Computed values

At the DFT (LDA) level, Zn4SeS3 in Cm shows a cell volume of 311.4 Å³ and a number of atoms in the cell of 16. According to DFT-PBEsol, MgCd2Te3 in P3m1 has a cell volume of 203.6 Å³ and a number of formula units Z of 1.